r2SCAN with HSE06 band edges run on SnNb2O6 (space group C2/c), N on O's site, site 8f at 0.22 0.06 0.35, in the growth that favours it most (remark: further charges may be stable) finished: formation energy with Fermi level at valence band top (charge 0) = 2.52 eV, formation energy with Fermi level at valence band top (charge -1) = 2.96 eV
r2SCAN and r2SCAN+rVV10 run on BaNaP (space group P-62m) finished: refractive indices for light polarised (across c) = 2.696, refractive indices for light polarised (along c) = 2.720
r2SCAN+U run on NbNi2BO6 (space group Pnma) finished: mean spins with what they induce (Ni) = 2 μB
r2SCAN run on Cu3Pd4Ni (space group P4/mmm) finished: shear modulus = 50.4 GPa, Young's modulus = 138 GPa, Poisson ratio = 0.37, density = 10.6 g/cm³, hydrostatic bulk modulus = 173 GPa, universal anisotropy index = 5.2
r2SCAN run on RbNaYF5 (space group C2/c) finished: energy above hull = 74 meV/atom, cohesive energy = 4.96 eV/atom, density = 3.11 g/cm³
r2SCAN+U run on SnMnNi2O6 (space group R3), 600 K finished: lattice thermal conductivity = 7.3 W/(m K), isotopically pure lattice thermal conductivity = 7.4 W/(m K), lattice thermal conductivity in 100 nm grains = 4.7 W/(m K), lattice thermal diffusivity = 2.0 mm²/s, isochoric heat capacity = 3.75 MJ/(m³ K), heat capacity weighted anharmonic linewidth percent of frequency = 2.5
optB88-vdW run on GaAl2BAs4 (space group P3m1) finished: elastic constant C44 = 36.69 GPa, Poisson's ratio (Hill average) = 0.249, Vickers hardness (empirical estimate) = 6.450 GPa, longitudinal speed of sound in a polycrystal = 5.508 km/s, transverse speed of sound in a polycrystal = 3.186 km/s, elastic Debye temperature = 379.1 K
mTASK run on C4H3N3 (space group Pc), at 3 GPa finished: calculated smallest direct gap = 5.255 eV
r2SCAN+rVV10 run on melt-quenched amorphous 60.7In2O3-17.9Al2O3-10.7SiO2-10.7SnO2 (mol%) (remark: a learned potential made the glass) finished: density = 5.98 g/cm³
r2SCAN run on Sc2Cs2Sb2O7 (space group P-3m1) finished: field gradient Vzz (Cs) = 2.79 ×10²¹ V/m², field gradient's asymmetry (Cs) = 0.00, quadrupole coupling size (Cs) = 0.232 MHz, highest NQR line (Cs) = 0.050 MHz, field gradient Vzz (Sc) = 0.064 ×10²¹ V/m², field gradient's asymmetry (Sc) = 0.00
HSE06 run on 2H-molybdenum disulphide (space group P63/mmc), chlorine–vacancy complex (Cl_S–V_Mo) finished: binding energy (positive if they attract) (Cl_S(+1) + v_Mo(-1) → Cl_S–v_Mo(0)) = 1.72 eV, binding energy (positive if they attract) (Cl_S(+1) + v_Mo(-2) → Cl_S–v_Mo(-1)) = 2.17 eV, binding energy (positive if they attract) (Cl_S(0) + v_Mo(-2) → Cl_S–v_Mo(-2)) = 2.14 eV
r2SCAN+rVV10 run on Bi2Se2S (space group R-3m) finished: mean on site force constant (Bi) = 92 N/m, mean on site force constant (Se) = 82 N/m, mean on site force constant (S) = 59 N/m
HSEsol run on Ca10Ge16B6O51 (space group Pba2) finished: volume = 11.1 Å³ per atom
r2SCAN run on rock-salt MnN (space group Fm-3m), dilute Si solute (remark: it replaces Mn) finished: heat of solution at saturation = 1.75 eV, change of volume = -0.6 Å³ per solute atom
r2SCAN run on Mg8Pt2Au (space group C2/m) (remark: metallic, and in good metals electrons carry most of the heat) finished: bulk over shear modulus = 2.39, longitudinal sound speed = 3.98 km/s, transverse sound speed = 2.06 km/s, mean sound speed = 2.31 km/s, Debye temperature = 258 K, minimum lattice thermal conductivity = 0.63 W/(m K)
r2SCAN run on Pt3Nb (space group Pmmn) finished: electrons per atom (filled shells, Nb 4d) = 4.1, band centre from the Fermi level (filled shells, Nb 4d) = -3.47 eV, electrons per atom (filled shells, Pt 5d) = 8.9, band centre from the Fermi level (filled shells, Pt 5d) = -3.80 eV
r2SCAN run on SnAgMg14 (space group P4/mmm) finished: states at the Fermi level = 0.39 per eV per atom
r2SCAN run on Rh2Ni (space group P4/nmm) finished: site moments (Ni) = 0.93 μB
HSE06 run on beta-tungsten, (001)-plane biaxial strain: +0.75% finished: lowest optical phonon at the zone centre (negative if imaginary) = 96.60 cm⁻¹
r2SCAN+U run on FeTiF6 (space group Immm) finished: distance to the next valence band of its spin = 2.24 eV
r2SCAN+rVV10 with HSE06 band edges run on CaZnF4(001)/SrN2O6(100) heterointerface finished: valence offset (film less substrate) = -1.55 eV, conduction offset (film less substrate) = 0.491 eV
r2SCAN run on Zn4TeS3 (space group Pmn21) finished: electronic permittivity by r2SCAN = 6.04
r2SCAN+U run on FeDy2SbO7 (space group Imma) finished: bulk modulus = 192 GPa
r2SCAN run on GaCo2MnC (space group P4/mmm) finished: mean Bader charge (Mn) = 0.72 e, mean Bader charge (Co) = 0.29 e, mean Bader charge (Ga) = 0.06 e, mean Bader charge (C) = -1.36 e
PBEsol+SOC run on Bi2CoHf6 (space group P-62m) finished: electron phonon coupling lambda = 0.46, three lowest branches share of lambda = 38 %, superconducting temperature = 0.47 K, superconducting temperature anisotropic = 0.50 K, superconducting temperature by McMillan's formula = 0.55 K, superconducting temperature by Allen and Dynes formula = 0.56 K
PBEsol run on Ag2HgGeSeTe3 (space group Cm) finished: density of states within about 0.2 eV of the Fermi level = 0.089 states/eV per atom
r2SCAN run on NbPa3Tl4O12 (space group Im-3m) finished: mean Bader charge (Tl) = 0.75 e, mean Bader charge (Pa) = 2.98 e, mean Bader charge (Nb) = 2.87 e, mean Bader charge (O) = -1.23 e
r2SCAN+rVV10 run on C14H8I2 (space group C2/c) finished: energy above hull = 190 meV/atom, cohesive energy = 5.31 eV/atom, density = 2.50 g/cm³, formation energy with spin-orbit coupling = 0.084 eV/atom
rev-vdW-DF2 run on rhombohedral tungsten disulfide finished: lattice constant a = 3.174 Å, lattice constant c = 18.54 Å, density = 7.638 g/cm³, mean distance to the nearest neighbour = 2.417 Å, shortest distance from W to its first shell of neighbours = 2.417 Å, longest distance from W to its first shell of neighbours = 2.418 Å [measured: a = 3.162, c = 18.5 Å (rhombohedral), density = 7.73 g/cm³ (3R)]
optB88-vdW, Reuss's bound, as under hydrostatic pressure run on RbTi2(PO4)3 (space group R-3c) finished: bulk modulus = 114 GPa [measured: bulk modulus = 104 GPa (R-3c, single crystal, high-pressure single-crystal XRD)]
r2SCAN run on BiB3S6 (space group P1) finished: nearest neighbours (B–S) = 1.87 Å, nearest neighbours (Bi–S) = 2.56 Å
r2SCAN+U run on Np2Ba2O7 (space group Imma) finished: energy above hull = 15 meV/atom, density = 7.59 g/cm³